formula  symmetry  theory  proportion of states on the magnetic ions at that gap's poorer edge [%]
NaNi3O5  Pnma  r²SCAN+DMFT at 600 K  30